DFT results

## SrTaF7 (space group P21/m), (010) surface, 3.6 Å film
HSE06 results
surface energy: 0.30 J/m²

## Ga3NiCo2 (space group P-3m1), (10-10) surface plane
r²SCAN results
surface energy: 1.75 J/m²

## Pd24AgSr7O32 (space group Im-3), (110) surface plane
r²SCAN results
surface energy: 1.61 J/m²

## Rb4AsBr3 (space group P2_1), (100) surface plane
r2SCAN+rVV10 results
remark: perhaps lowered by a distortion
surface energy: 0.18 J/m²

## BiInSe3 (space group R3m), (11-20) surface
r2SCAN+rVV10 results
surface energy: 0.57 J/m²

## Co4PtNi (space group Pmm2), (110) surface, 8.2 Å film
LDA results
remark: doubtful: it includes the strain energy of another functional's geometry
surface energy: 2.66 J/m²

## TiSr3O5 (space group I4/mcm), (112) surface plane, top layer a half-occupied layer of Sr4O2, then 2 O
r²SCAN results
surface energy: 0.90 J/m²

## Ti2Ga (space group P63/mmc), (21-30) surface
r²SCAN results
surface energy: 2.04 J/m²

## BiLa3O6 (space group I2_13), (110) surface plane
r²SCAN results
surface energy: 0.75 J/m²

## MgLa2Si2 (space group P4/mbm), (110) surface plane
r²SCAN results
surface energy: 1.15 J/m²

## Sn6Co3NiTe6 (space group R-3), (21-31) surface plane
r²SCAN results
surface energy: 0.67 J/m²

## CuIn3P2Te2 (space group P-4m2), (001) surface, ending in half a plane of Cu over Te
r2SCAN+rVV10 results
surface energy: 0.43 J/m²

## GaNbZrGe3 (space group C2), (111) surface plane
r²SCAN results
surface energy: 1.50 J/m²

## Sn4Cu6Si6P12S (space group I-43m), (110) surface plane
r²SCAN results
remark: may be polar
surface energy: 0.83 J/m²

## MgSi10C10 (space group P3m1), (10-11) surface
r²SCAN results
remark: may be polar
surface energy: 3.38 J/m²

## Ni2VTa3 (space group Fmm2), (111) surface plane
r²SCAN results
surface energy: 2.76 J/m²

## chalcopyrite silver aluminum telluride, (211) surface plane
r2SCAN+rVV10 results
surface energy: 0.54 J/m²

## BeNiW (space group Pnma), (201) surface plane, treated as non-magnetic
r²SCAN results
surface energy: 3.49 J/m²

## HfSe2S (space group P21/m), (10-1) surface
r2SCAN+rVV10 results
surface energy: 0.31 J/m²

## Al4SnSb2Te (space group I-42m), (102) surface
r2SCAN+rVV10 results
surface energy: 0.74 J/m²

## Ti3GeN2 (space group P63/mmc), (20-21) surface
r²SCAN results
surface energy: 1.68 J/m²

## Y2Se3 (space group Fddd), (010) surface
r²SCAN results
surface energy: 0.49 J/m²

## Pd7Ni2Sb (space group C2/m), (11-3) surface plane
r²SCAN results
surface energy: 1.28 J/m²

## Ti2Ni2Al (space group P4/mbm), (100) surface, 6.7 Å film
r²SCAN results
surface energy: 2.51 J/m²

## In3AsSe3 (space group Cm), (20-1) surface
r2SCAN+rVV10 results
remark: may be polar
surface energy: 0.57 J/m²

## Co6Zr2B (space group Fm-3m), (111) surface plane, top layer ZrCo3, then B
r²SCAN results
surface energy: 2.44 J/m²

## perovskite URbO3, (110) surface plane
r²SCAN results
surface energy: 0.99 J/m²

## Ru2InO6 (space group P-3m1), (10-10) surface plane, top layer a half-occupied layer of O, then a half-occupied layer of O, a half-occupied layer of InRu2, a half-occupied layer of O, a half-occupied layer of O and 2 O
r²SCAN results
surface energy: 1.29 J/m²

## In3La5Ca (space group P-62m), (10-10) surface plane, top layer La2In, then CaLaIn
r²SCAN results
surface energy: 0.81 J/m²

## Y3Ni2AuIn3 (space group P-62m), (10-10) surface, 6.5 Å film
PBEsol results
surface energy: 1.48 J/m²

## IrMn3Hf2 (space group P6_3/mmc), (21-30) surface plane
r²SCAN results
surface energy: 2.23 J/m²

## AgGaTeS (space group Cc), (010) surface, ending in GaS over Te
r2SCAN+rVV10 results
surface energy: 0.47 J/m²